DFT results

## Hg1 Se1 (C2)
r2SCAN+D3(BJ) results
conventional cell volume: 317.2 Å³
number of atoms in the cell: 12

## Al2 Ga3 P5 (Imm2)
GFN1-xTB (tight binding) results
conventional cell volume: 441.2 Å³
number of atoms in the cell: 20
volume per atom: 22.06 Å³

## NbW2 (Fmmm)
DFT (PBEsol) results
unit cell volume (Z = 4): 194.4 Å³

## Al1 Au1 Mn2 (Fm-3m)
DFT (r2SCAN) results
cell volume: 246.2 Å³
number of formula units Z: 4

## Pt3 S6 Tl2 Zn2 (R-3m)
r2SCAN+rVV10 results
unit cell volume (hexagonal axes): 774.2 Å³
number of atoms in the cell: 39

## cuprostibite (Cu2Sb)
r2SCAN+D4 results
conventional cell volume: 95.34 Å³
number of atoms in the cell: 6

## La2Mo3O12 (C2/c)
DFT (r2SCAN) results
conventional cell volume (Z = 4): 1034 Å³

## CuTaO3 (R-3c)
SevenNet-0+D3(BJ) (machine-learned potential) results
cell volume V (hexagonal axes): 334.0 Å³
number of atoms in the cell: 30

## Li1 Na1 S1 (P4/nmm)
DFT (r2SCAN) results
unit-cell volume: 104.6 Å³
number of atoms in the cell: 6
volume per atom: 17.43 Å³

## H4 K2 Mg1 (I4/mmm)
DFT (PBEsol) results
unit cell volume (14 atoms): 213.8 Å³

## C1 Si1 Ta3 (Cmcm)
DFT (r2SCAN) results
volume of the conventional unit cell (20 atoms): 283.3 Å³

## B1 Ru1 (P6_3/mmc)
CHGNet 0.3.0 (machine-learned potential) results
cell volume V (4 atoms): 40.97 Å³
volume per atom: 10.24 Å³

## TiSi2C3 (P63mc)
DFT (r2SCAN) results
unit-cell volume: 134.9 Å³
number of atoms in the cell: 12

## GaAl2As2Sb (I-4m2)
PET-MAD-S 1.6 (machine-learned potential) results
unit cell volume (12 atoms): 300.1 Å³

## Cu2 H2 O1 S1 (Pmn2_1)
DFT (PBEsol) results
cell volume V: 156.2 Å³
number of atoms in the cell: 12

## Cl2 Cs1 (I4/mmm)
DFT (PBEsol) results
volume of the conventional unit cell (12 atoms): 451.6 Å³